At the BLYP+D3 level, K2NaLaF6 (P4/mcc) shows a unit cell volume (20 atoms) of 377.6 Å³.
According to r2SCAN meta-GGA, CaWF6 (P312) has a unit-cell volume (8 atoms) of 120.6 Å³.
At the r2SCAN meta-GGA level, Ba2Zn3As2O2 (I4/mmm) shows a unit cell volume (18 atoms) of 346.0 Å³ and a volume per atom of 19.22 Å³.
At the SevenNet-l3i5 (machine-learned potential) level, cubic titanium(IV) oxide (Fm-3m) shows a volume of the unit cell of 113.3 Å³ and a number of atoms in the cell of 12.
According to r2SCAN meta-GGA, NbMo2Ru (Ama2) has a cell volume V of 252.7 Å³ and a number of formula units Z of 4.
At the DFT (PBEsol) level, LuRu3B2 (P6/mmm) shows a cell volume V of 75.96 Å³, a number of formula units Z of 1 and a volume per atom of 12.66 Å³.
According to PET-OMat-S (machine-learned potential), CoCu2 (P-6m2) has a conventional cell volume of 68.93 Å³, a number of formula units Z of 2 and a volume per atom of 11.49 Å³.
According to HSE06 hybrid DFT, Sr9Te2Se (C2/m) has a cell volume V of 1155 Å³ and a number of formula units Z of 2.
According to r²SCAN+SOC, HfTi2N2 (Immm) has a unit cell volume of 122.9 Å³, a number of atoms in the cell of 10 and a volume per atom of 12.29 Å³.
At the r2SCAN meta-GGA level, ScAgSn (P6_3mc) shows a unit cell volume of 129.0 Å³, a number of atoms in the cell of 6 and a volume per atom of 21.50 Å³.
At the PET-OMat-S (machine-learned potential) level, TaZnAl (P4/nmm) shows a conventional cell volume of 100.0 Å³ and a number of formula units Z of 2.
At the AM05 level, SrCaAl4O8 (Pm) shows a unit cell volume of 150.9 Å³ and a number of atoms in the cell of 14.
According to DFT (PBEsol), Cu5Au (P2/m) has a volume of the conventional unit cell (Z = 1) of 73.96 Å³.
According to DFT (PBEsol), zircon-type LuPO4 (I41/amd) has a cell volume V (24 atoms) of 268.4 Å³.
At the r2SCAN meta-GGA level, ScAg2Zn (Fm-3m) shows a unit cell volume (Z = 4) of 278.2 Å³ and a volume per atom of 17.39 Å³.
At the DFT (PBE) level, Cr2NiPt (I4/mmm) shows a unit-cell volume (8 atoms) of 103.2 Å³ and a volume per atom of 12.90 Å³.